With r2SCAN with HSE06 band edges, we obtain for an YB₂/diamond(001) stack (remark: this method failed its lab check) a Schottky barrier to the conduction band of 3.78 eV and a Schottky barrier to the valence band of 1.51 eV.